Calculated properties

* amorphous Sb34Se66: r2SCAN+rVV10 vibrational entropy at 300 K 5.40 k_B per atom, zero-point energy 21.9 meV/atom
* Ir5NbTi6 in Immm, no. 71: DFT (r2SCAN) energy above hull 0.0 meV/atom, cohesive energy 6.71 eV/atom, states at Fermi level 0.45 per eV per atom, unenhanced Sommerfeld coefficient 12.8 mJ/(mol K²), density 12.32 g/cm³, formation energy with spin-orbit coupling -0.861 eV/atom
* cubic BaMoO3, +3.6% (001) biaxial strain: PBEsol+DMFT electronic heat capacity coefficient γ 10.720 mJ/(mol K²)
* AuCaMg in Pnma, no. 62: DFT (r2SCAN) vibrational entropy (50 K) 17.1 J/(mol K), vibrational entropy (100 K) 45.6 J/(mol K), vibrational entropy (200 K) 87.9 J/(mol K), vibrational entropy (298 K) 115.8 J/(mol K), vibrational entropy (600 K) 166.8 J/(mol K), vibrational entropy (1000 K) 204.9 J/(mol K)
* InBiTe2 in R3m: DFT (PBEsol) entropy at 298.15 K 213.12 J/(mol K)
* InNaS2 in R-3m, no. 166: DFT (r2SCAN) vibrational entropy (50 K) 11.2 J/(mol K), vibrational entropy (100 K) 40.0 J/(mol K), vibrational entropy (200 K) 91.6 J/(mol K), vibrational entropy (298 K) 127.6 J/(mol K), vibrational entropy (600 K) 194.8 J/(mol K), vibrational entropy (1000 K) 245.2 J/(mol K)
* Cr4Se8Si in F-43m, no. 216: DFT (r2SCAN) isochoric heat capacity (50 K) 81 J/(mol K), isochoric heat capacity (100 K) 188 J/(mol K), isochoric heat capacity (200 K) 274 J/(mol K), isochoric heat capacity (298 K) 300 J/(mol K), isochoric heat capacity (600 K) 318 J/(mol K), isochoric heat capacity (1000 K) 322 J/(mol K)
* Ba2N3Nb in C2/c, no. 15: DFT (r2SCAN) vibrational entropy (50 K) 22.2 J/(mol K), vibrational entropy (100 K) 60.6 J/(mol K), vibrational entropy (200 K) 123.6 J/(mol K), vibrational entropy (298 K) 169.8 J/(mol K), vibrational entropy (600 K) 263.4 J/(mol K), vibrational entropy (1000 K) 337.2 J/(mol K)
* CaLaZn2Ga2 in P-3m1: DFT (r2SCAN) energy above hull 9 meV/atom, cohesive energy 3.00 eV/atom, states at Fermi level 0.45 per eV per atom, unenhanced Sommerfeld coefficient 6.30 mJ/(mol K²), density 5.58 g/cm³
* CoGeNiTi in I-4m2, no. 119: DFT (r2SCAN) energy above hull 109 meV/atom, cohesive energy 4.94 eV/atom, states at Fermi level 0.37 per eV per atom, unenhanced Sommerfeld coefficient 3.48 mJ/(mol K²), density 8.00 g/cm³
* Ca2NbO6Pd in P2_1/m, no. 11: DFT (r2SCAN) isochoric heat capacity (50 K) 25 J/(mol K), isochoric heat capacity (100 K) 81 J/(mol K), isochoric heat capacity (200 K) 160 J/(mol K), isochoric heat capacity (298 K) 198 J/(mol K), isochoric heat capacity (600 K) 234 J/(mol K), isochoric heat capacity (1000 K) 244 J/(mol K)
* Ca2GaSr in Pnma, no. 62: DFT (r2SCAN) energy above hull 30 meV/atom, cohesive energy 2.48 eV/atom, states at Fermi level 0.47 per eV per atom, unenhanced Sommerfeld coefficient 4.40 mJ/(mol K²), density 2.75 g/cm³
* MgPt6Ru in C2/m, no. 12: DFT (r2SCAN) energy above hull 84 meV/atom, cohesive energy 5.52 eV/atom, states at Fermi level 1.08 per eV per atom, unenhanced Sommerfeld coefficient 20.40 mJ/(mol K²), density 17.74 g/cm³, formation energy with spin-orbit coupling -0.244 eV/atom
* SrAg3In2 in P63/mmc: DFT (r2SCAN) energy above hull 64 meV/atom, cohesive energy 2.78 eV/atom, states at Fermi level 0.39 per eV per atom, unenhanced Sommerfeld coefficient 5.52 mJ/(mol K²), density 7.38 g/cm³
* bowieite (rhodium sesquisulfide) (Rh2S3): DFT (r2SCAN) isochoric heat capacity (50 K) 12.5 J/(mol K), isochoric heat capacity (100 K) 45.5 J/(mol K), isochoric heat capacity (200 K) 89.5 J/(mol K), isochoric heat capacity (298 K) 106.5 J/(mol K), isochoric heat capacity (600 K) 120.0 J/(mol K), isochoric heat capacity (1000 K) 123.0 J/(mol K)
* NiRe5 in P4/mmm, no. 123, keeping the Mn5Ni lattice: PBEsol+DMFT electronic heat capacity coefficient γ 9.474 mJ/(mol K²)
* amorphous Na/Ca-doped SiO2 (12 cation % Na and 6 cation % Ca): r2SCAN+rVV10 (remark: a learned potential made the glass) vibrational entropy at 300 K 1.85 k_B per atom, zero-point energy 98.6 meV/atom
* CoCr in Pmma, no. 51, (0 0 1) facet, 4.3 Å thick layer: PBEsol+DMFT electronic heat capacity coefficient γ 22.82 mJ/(mol K²)
* CdAlSbTe in R3m: DFT (PBEsol) lowest optical phonon at the zone centre (negative if imaginary) 35.60 cm⁻¹, mean linear thermal expansion coefficient at 300 K 5.185 10⁻⁶/K, mean Grüneisen parameter at 300 K 0.588, heat capacity at constant pressure at 300 K 94.72 J/(mol K), entropy at 298.15 K 159.96 J/(mol K)
* Ba2Nb5O9 in P4/mmm, no. 123: PBEsol+DMFT electronic heat capacity coefficient γ 9.22 mJ/(mol K²)
* rock-salt cesium iodide (CsI): r2SCAN+rVV10 vibrational entropy (50 K) 39.2 J/(mol K), vibrational entropy (100 K) 70.2 J/(mol K), vibrational entropy (200 K) 104.0 J/(mol K), vibrational entropy (298 K) 123.6 J/(mol K), vibrational entropy (600 K) 158.4 J/(mol K), vibrational entropy (1000 K) 184.0 J/(mol K); vs experiment: CsI (Pm-3m): standard entropy 123.1 J/(mol K) (298 K)
* Fe3Rh3Si2 in R3m, no. 160: DFT (r2SCAN) energy above hull 52 meV/atom, cohesive energy 5.45 eV/atom, states at Fermi level 0.51 per eV per atom, unenhanced Sommerfeld coefficient 9.68 mJ/(mol K²), density 8.80 g/cm³
* Nb2V3Ga in R-3m: DFT (r2SCAN) energy above hull 33 meV/atom, cohesive energy 5.14 eV/atom, states at Fermi level 0.98 per eV per atom, unenhanced Sommerfeld coefficient 13.92 mJ/(mol K²), density 7.51 g/cm³
* In12Pd7Sr2 in P-6, no. 174: DFT (r2SCAN) energy above hull 32 meV/atom, cohesive energy 3.48 eV/atom, states at Fermi level 0.35 per eV per atom, unenhanced Sommerfeld coefficient 17.2 mJ/(mol K²), density 8.41 g/cm³